Computed values

[vdW-DF-cx] ordered Hf0.5Zr0.5O2 in R-3m: volume of the conventional unit cell (hexagonal axes, 36 atoms) = 391.3 Å³
[Stillinger-Weber (force field)] ordered HgS0.5Se0.5 in Cm: volume of the conventional unit cell = 425.2 Å³, number of atoms in the cell = 16
[DFT-r2SCAN] copper(II) sulfate (CuSO4) in C2/c: volume of the conventional unit cell = 307.2 Å³, number of atoms in the cell = 24, volume per atom = 12.80 Å³
[GFN1-xTB (tight binding)] wurtzite silver(I) iodide: volume of the conventional unit cell = 143.9 Å³, number of formula units Z = 2
[optB88-vdW] C15 TiCr2: volume of the conventional unit cell = 317.2 Å³, number of atoms in the cell = 24
[SCAN+rVV10] LiMgP in R-3m: volume of the conventional unit cell (hexagonal axes, 18 atoms) = 322.0 Å³
[Stillinger-Weber (force field)] Cd1 Hg1 Se3 Te1 Zn2 in Cm: volume of the conventional unit cell (16 atoms) = 426.9 Å³
[DFT-r2SCAN] C1 La5 Pb3 in P63/mcm: volume of the conventional unit cell = 560.9 Å³, number of formula units Z = 2
[DFT-PBE] SiGe in R-3m: volume of the conventional unit cell (hexagonal axes) = 263.3 Å³, number of formula units Z = 6
[DFT-r2SCAN] Au1 C2 Na1 in P4/mmm: volume of the conventional unit cell (Z = 1) = 72.79 Å³, volume per atom = 18.20 Å³
[DFT-PBE] YInSc4Al2N8 in Cm: volume of the conventional unit cell = 451.8 Å³, number of formula units Z = 2, volume per atom = 14.12 Å³
[PET-MAD-S 1.6 (machine-learned potential)] BaZnAl3 in I-4m2: volume of the conventional unit cell = 230.9 Å³, number of formula units Z = 2